Computed values

HSE06 + spin-orbit coupling predicts that hole carriers in BaIr2B2 (space group I4/mmm, no. 139) has a largest ratio of power factor to scattering time at 300 K of 0.18 ×10¹⁰ W/(m K² s), a largest ratio of power factor to scattering time at 600 K of 1.0 ×10¹⁰ W/(m K² s) and a largest ratio of power factor to scattering time at 900 K of 1.5 ×10¹⁰ W/(m K² s).

PBEsol gives Hf3HgB4Bi (space group P3m1, no. 156) a modulus of rigidity of 42 GPa and a Young's modulus of 111 GPa.